ilmenite-type CaSnO3; a thermal average over PBEsol's bands (fitted to HSE06's); conductivity effective mass of holes from the HSE06 band structure: 3.545 m_e